Crystal  Symmetry  System  Functional  Calculated minimum direct energy gap [eV]
SnHfSSe3  P3m1, trigonal  pressure: 1.5 GPa  B3LYP  2.343